| Crystal | Space group | Method | Density [g/cm³] | Energy above competing phases [meV/atom] | Cohesive energy [eV/atom] | observed |
|---|---|---|---|---|---|---|
| α-AgF2 | - | r2SCAN+rVV10 | 5.94 | -69 | 2.99 | density 5.942 g/cm³ (orthorhombic) |
| CsBaI3 | P4/nmm | r2SCAN+rVV10 | 4.65 | 75 | 3.39 | CsBaI3 (phase not stated): density 4.8 g/cm³ (single crystal, Eu-doped) |